Calculated properties

We ran r2SCAN+rVV10 on Cu2MgSiTe3S [Cm] and found that its volume of the conventional unit cell (16 atoms) is 397.6 Å³. When V6HgGe [Pm-3] is calculated with PET-OMAD-S (machine-learned potential), the volume of the conventional unit cell (Z = 1) is 110.1 Å³. When Sc4RuGa12 [Im-3m] is calculated with DFT-r2SCAN, the volume of the conventional unit cell (Z = 2) is 576.0 Å³. We ran DFT-r2SCAN on Ni2MnGa [I4/mmm] and found that its volume of the conventional unit cell is 96.40 Å³, its number of formula units Z is 2 and its volume per atom is 12.05 Å³.